We ran PBEsol on Ta substituting for vanadium (Ta(V)) in AlPd9V2 in No. 123 (1 of 8 replaced) and found that its substitution energy is -1.1 eV.
When Sb substituting for Al (6-fold site) in δ-Al3Ni2 in P-3m1 (1 in 18) is calculated with BEEF-vdW (remark: doubtful), the substitution energy is 1.4 eV.
When Cd substituting for Al (Cd(Al)) (next to 6 Al and 6 Rh) in Al5Rh2 in No. 194 (1 of 20 replaced) is calculated with HSE06, the substitution energy is 1.9 eV.
When P substituting for Se in Ag3NO3Se in R3c (1 in 4) is calculated with LDA (remark: doubtful: it includes the strain energy of another functional's geometry), the substitution energy is -5.8 eV.